{"compound": "Mg2Cu5Zn5 intermetallic", "space_group": "Pmmm, orthorhombic", "method": "r2SCAN", "ε2^inter(3 eV)": 8.5, "ε2^inter(5 eV)": 4.1}